formula  symmetry  theory  distance to the next valence band [eV]
BiSb3Te6  R3m, rhombohedral  r2SCAN+rVV10  0.32
Zr2NiPdSn2  Pm  r2SCAN  0.01
Na3TbAc2S6  C2/m, monoclinic  r2SCAN+rVV10  0.03
CaLa2S4  I-42d  r2SCAN  0.00
Sr2LaPaP4  P2/m, monoclinic  r2SCAN+rVV10  0.19
Tl3ErTm2Te6  C2/m, monoclinic  r2SCAN+rVV10  0.91
KPt2Se3  R-3m, rhombohedral  r2SCAN+rVV10  0.21
Mg2HfO4  C2/m  r2SCAN  0.28